Simulation summary

DFT-r2SCAN gives intermetallic TaCu₂Al₃ (space group P4/mmm) a ρ_ab (phonon-limited, 300 K) of 22.45 micro-ohm cm, a phonon-limited resistivity along the c axis at 300 K of 26.16 micro-ohm cm, an e-ph coupling constant of 0.543 and an electron mean free path (EMFP) at 300 K of 6.824 nm.
DFT-PBEsol gives strontium copper germanide (SrCu₂Ge₂) (space group I4/mmm) a ρ_ab (phonon-limited, 300 K) of 13.71 micro-ohm cm, a phonon-limited resistivity along the c axis at 300 K of 7.686 micro-ohm cm, an e-ph coupling constant of 0.322 and an electron mean free path (EMFP) at 300 K of 12.07 nm.